At the r2SCAN+SOC level, conduction-band electrons in Sr<sub>5</sub>CaO<sub>6</sub> (space group C2/m, #12) shows a S at carrier concentration 1e+18 cm⁻³ and T = 900 K of -661 μV K⁻¹, a S at carrier concentration 1e+19 cm⁻³ and T = 900 K of -463 μV K⁻¹, a S at carrier concentration 1e+20 cm⁻³ and T = 900 K of -268 μV K⁻¹ and a S at carrier concentration 1e+21 cm⁻³ and T = 900 K of -96 μV K⁻¹.
At the r2SCAN level, RuRh<sub>4</sub>Pd (space group P4/mmm, #123) shows a magnetic moment per atom of 0.13 μ_B/atom.
At the r2SCAN level, ScMnCo<sub>2</sub> (space group Fm-3m, #225) shows a mass per unit volume of 6.83 g cm⁻³, an E<sub>hull</sub> (compound itself excluded from the hull) of 75 meV atom⁻¹, a cohesive energy (E<sub>coh</sub>) of 4.37 eV atom⁻¹ and a total DOS at the Fermi energy of 0.59 per eV per atom.
At the r2SCAN level, HfCuIn (space group P6<sub>3</sub>mc, #186) shows an In 5p PDOS per atom integrated over occupied states of 2.7 and an occupied In 5p band center relative to the Fermi level of -2.60 eV.
According to r2SCAN, MgBeCd<sub>4</sub>Se<sub>2</sub>Te<sub>4</sub> (space group C2, #5) (uniaxially strained by +2% along [010]) has a lowest optical phonon frequency at Γ (imaginary shown as negative) of 35.39 cm^-1, a ⟨ε<sub>∞</sub>⟩ of 6.753 and a n<sub>∞</sub> (orientational average) of 2.599.
According to r2SCAN, MgPt<sub>4</sub>PdSb (space group P4/mmm, #123) (biaxially strained by +0.75% in the (001) plane) has an ε<sub>⊥</sub> (normal to the (001) plane) of -0.891 %.
At the r2SCAN+U level, LiGa4VO8 (space group C2/m) shows a V<sub>zz</sub> at the Li nucleus of 0.119 ×10²¹ V/m², an electric field gradient asymmetry η at the lithium nucleus of 0.10, a Li NQCC (absolute value) of 0.116 MHz, a max. NQR freq. (Li) of 0.058 MHz, a V<sub>zz</sub> at the V nucleus of -6.33 ×10²¹ V/m² and an electric field gradient asymmetry η at the vanadium nucleus of 0.70.
According to r2SCAN+SOC, Y<sub>2</sub>MnAg (space group P4/mmm, #123) has an Y orbital magnetic moment (spin quantization axis along c) of -0.001 Bohr magnetons.
According to rVV10, tellurium (space group P3<sub>2</sub>21, #154) has a lowest optical phonon frequency at Γ (imaginary shown as negative) of -30.04 cm^-1.
According to r2SCAN+D3(BJ), GaSF (space group R3m, #160) has a lowest optical phonon frequency at Γ (imaginary shown as negative) of 105.3 cm^-1.
At the r2SCAN+rVV10 level, Rb2PuSe3 (space group C2/m) shows a mass per unit volume of 5.47 g cm⁻³, an E<sub>hull</sub> (compound itself excluded from the hull) of 8 meV atom⁻¹ and a cohesive energy (E<sub>coh</sub>) of 3.83 eV atom⁻¹.
According to HSE06+SOC, hole-type charge carriers in Ba<sub>2</sub>TiS<sub>4</sub> (space group P2<sub>1</sub>/m, #11) has a S at carrier concentration 1e+18 cm⁻³ and T = 600 K of 706 μV K⁻¹, a S at carrier concentration 1e+19 cm⁻³ and T = 600 K of 507 μV K⁻¹, a S at carrier concentration 1e+20 cm⁻³ and T = 600 K of 309 μV K⁻¹ and a S at carrier concentration 1e+21 cm⁻³ and T = 600 K of 114 μV K⁻¹.